Crystal, Symmetry, Functional, Result
HgCrSbCl₆, P312, r²SCAN+U+rVV10, in-plane (ab) electron effective mass 18 m_0; electron effective mass along [001] 9.5 m_0
cotunnite-type stannous chloride, Pnma, r²SCAN+rVV10, electron effective mass along [010] 0.42 m_0; m_e* along a 1.8 m_0; electron effective mass along [001] 1.9 m_0
Rb₂SiTe₃, C2/m, r²SCAN+rVV10, electron effective mass along [010] 0.57 m_0; m_e* at 18° from [101] 0.67 m_0; m_e* at 3° from [101̄] 2.2 m_0
SbNH3F6, C2/c, r²SCAN+rVV10, electron effective mass along [010] 0.85 m_0; m_e* along a 0.85 m_0; effective mass of electrons along the ab-plane normal 1.4 m_0
calcite-type gallium borate, -, r2SCAN, in-plane (ab) electron effective mass 0.45 m_0; electron effective mass along [001] 1.5 m_0
Cs₂LaYSe₄, P2/m, r²SCAN+rVV10, electron effective mass along [010] 0.49 m_0; electron eff. mass (8° off the (100) normal) 0.54 m_0; m_e* (8° from [001]) 0.62 m_0
NaCrHf₂F₁₁, P1̄, r²SCAN+U, m_e* at 4° from a 21 m_0
C₁₄H₁₈Cl₂N₂Pd, P1̄, r²SCAN+rVV10, electron effective mass along [001] 4.5 m_0; m_e* at 27° from [110] 49 m_0
NiGeSe₃, C2/m, r²SCAN+rVV10, electron effective mass along [010] 0.40 m_0; electron effective mass along a direction 14° from the reciprocal axis c* 0.44 m_0; m_e* at 14° from a 1.7 m_0
RaCo2(PO4)2, R-3, r²SCAN+U, in-plane (ab) electron effective mass 4.3 m_0
low gallium albite (NaGaSi₃O₈), -, r2SCAN, m_e* (3° from [001]) 0.48 m_0; electron eff. mass (4° off the (100) normal) 0.51 m_0; effective electron mass at 25° to the b* axis 0.53 m_0
RbLaCdCl₆, P3̄1c, r²SCAN+rVV10, in-plane (ab) electron effective mass 1.2 m_0; electron effective mass along [001] 5.5 m_0